DFT results

## monoclinic Zr5CS5 (C2/m)
DFT-r2SCAN results
volume: 18.4 Å³ per atom

## orthorhombic Zr2TiO6 (Pbcn)
DFT-r2SCAN results
volume: 10.9 Å³ per atom

## monoclinic ordered Rb1.5K0.5ThTe3 (C2/m)
r2SCAN+rVV10 results
volume: 40.9 Å³ per atom

## PdAuSb4 (P21/c)
DFT-r2SCAN results
volume: 24.2 Å³ per atom